[r2SCAN] FeB-type zirconium monosilicide (100), outermost layer Zr, subsurface Si: WF = 2.56 eV
[SevenNet-l3i5 (machine-learned potential)] Ti3GaN2 [P63/mmc]: average volume per atom = 11.9 Å^3/atom
[r2SCAN] La3Ir2O [C2/c]: heat of formation = -1.48 eV atom⁻¹
[r2SCAN] YGa2 [P6/mmm]: net spin moment = 0.00 μB per atom
[r2SCAN] Co2PtSn4 [R-3m]: C11 = 149 GPa, C12 = 77.1 GPa, C13 = 74.7 GPa, C33 = 195 GPa, C44 = 77.2 GPa, C14 = -4.2 GPa
[TM] PtGe (platinum monogermanide) [C2/m], P = 2 GPa: D(E) averaged from about 0.2 eV below to about 0.2 eV above EF = 0.417 states/eV per atom
[r2SCAN+rVV10] cubic V3Si(110)/cubic ZnSe(110) (remark: this method failed a lab check: work of separation): ideal work of separation = 2.51 J m-2
[r2SCAN + SOC] Ba2ZnSbN [P21/m] (remark: The undoped crystal's own electrons and holes change the coefficient by 10 μV/K or more up to 10¹⁸ per cm³ at 600 K and up to 10¹⁹ at 900 K, and the second set's often at heavier doping and lower temperature too. Those values hang on the gap, and on giving electrons and holes the same relaxation time. r2SCAN usually makes a gap too narrow. HSE06 gives these bands a gap of 0.96 eV): intrinsic σ/τ along the most conductive axis at 300 K = 6.7e-05 ×10¹⁸ per Ω m s, intrinsic σ/τ along the most conductive axis at 600 K = 0.073 ×10¹⁸ per Ω m s, intrinsic σ/τ along the most conductive axis at 900 K = 0.92 ×10¹⁸ per Ω m s, undoped conductivity-to-relaxation-time ratio in the second most conductive principal direction at 300 K = 1.7e-05 ×10¹⁸ per Ω m s, undoped conductivity-to-relaxation-time ratio in the second most conductive principal direction at 600 K = 0.017 ×10¹⁸ per Ω m s, undoped conductivity-to-relaxation-time ratio in the second most conductive principal direction at 900 K = 0.20 ×10¹⁸ per Ω m s